Simulation summary

With PBEsol+DMFT, we obtain for tetragonal hafnium iridium iron boride (HfIrFeB<sub>2</sub>) (space group I-4m2) a γ of 8.880 mJ/(mol K²). Calculations on cubic Nb-Mo-Ru-Co compound NbMoRuCo (space group F-43m) (-2.4% uniaxial strain along [111]) with PBEsol+DMFT yield a γ of 17.716 mJ/(mol K²). Calculations on TiWPt2Al4 (space group Pmm2) (-3% biaxial strain in the (001) plane) with PBEsol+DMFT yield a γ of 9.312 mJ/(mol K²). With PBEsol+DMFT, we obtain for a (001) slab of monoclinic Ni-Au compound NiAu<sub>2</sub> (space group C2/m) (13.4 Å film) a γ of 12.369 mJ/(mol K²). Calculations on the (101) surface of NbSn2 (space group I4/mcm) (4.3 Å film) with PBEsol+DMFT yield a γ of 5.079 mJ/(mol K²). Calculations on cubic Ta-Ti-Mn-Al compound Ta<sub>3</sub>TiMn<sub>8</sub>Al<sub>4</sub> (space group Pm-3m) with PBEsol+DMFT yield a γ of 140.11 mJ/(mol K²). Calculations on hexagonal Ti-Ag compound TiAg<sub>2</sub> (space group P6/mmm) with PBEsol+DMFT yield a γ of 7.458 mJ/(mol K²). Calculations on Z-phase TaCrN (space group P4/nmm) (+0.75% biaxial strain in the (001) plane) with PBEsol+DMFT yield a γ of 2.793 mJ/(mol K²). With PBEsol+DMFT, we obtain for rhombohedral Ru-Pt-Ag-Cu compound RuPt<sub>2</sub>AgCu<sub>4</sub> (space group R-3m) a γ of 32.456 mJ/(mol K²). Calculations on tetragonal iron cobalt boride (Fe<sub>2</sub>CoB<sub>2</sub>) (space group P4/mbm) with PBEsol+DMFT yield a γ of 57.45 mJ/(mol K²). With PBEsol+DMFT, we obtain for orthorhombic tantalum titanium carbide (Ta<sub>4</sub>TiC<sub>5</sub>) (space group Immm) a γ of 7.26 mJ/(mol K²). With PBEsol+DMFT, we obtain for Ba2CoN2 (space group C2/m) a γ of 42.960 mJ/(mol K²).